Ca3Pt3CuAs4 [Pmmm] by DFT (r2SCAN) → ε$_2$^inter(3 eV) 9.5, ε$_2$^inter(5 eV) 7.0
MgNi$_4$Sc [F$\bar{4}$3m] by DFT (r2SCAN) → absorption cross section per particle volume (C$_{abs}$/V) for a small sphere immersed in water, 400 to 700 nm 20 μm²/μm³, absorption cross section per particle volume (C$_{abs}$/V) for a small sphere immersed in water, 700 to 1350 nm 3.8 μm²/μm³
Cu$_2$Nb$_4$O$_{11}$ [P1] by DFT (r2SCAN) → magnetic moment per atom 0.00 μ_B/atom
cubic aluminum antimonide (100)/cubic indium arsenide (100), coincidence cell 3 by r²SCAN+rVV10 → VBO (AlSb relative to InAs) 0.24 eV; vs expt.: the interface of AlSb with InAs: valence band offset 0.13 eV (in size)
CaNaS$_2$Tl [C2/m] by DFT (r2SCAN) → frequency of the lowest Γ-point optical mode (negative values denote imaginary frequencies) 21.63 cm⁻¹, mean electronic dielectric constant ε$_∞$ 5.438, directionally averaged long-wavelength refractive index 2.332
orthorhombic dimolybdenum carbide (010) deposited on monoclinic Pd$_5$B$_2$(11$\bar{1}$) by r²SCAN+rVV10 → ideal work of separation (W$_{sep}$) 3.73 J m⁻², shortest interatomic distance across the interface 1.56 Å, contact potential across the interface -0.41 eV
Co$_5$U [R$\bar{3}$m] by DFT (r2SCAN) → plasma energy ħω_p 2.42 eV, root-mean-square Fermi velocity 1.90 ×10⁵ m/s, figure of merit ρ$_{0λ}$ 21.2 ×10⁻¹⁶ Ω m², min. plasma freq. 1.88 eV, max. plasma freq. 2.66 eV, ρλ product along the best axis 17.8 ×10⁻¹⁶ Ω m²
La2Zn2Si [C2/m] by DFT (r2SCAN) → C11 108 GPa, C12 38.2 GPa, C13 33.2 GPa, C22 99.5 GPa, C23 26.7 GPa, C33 86.6 GPa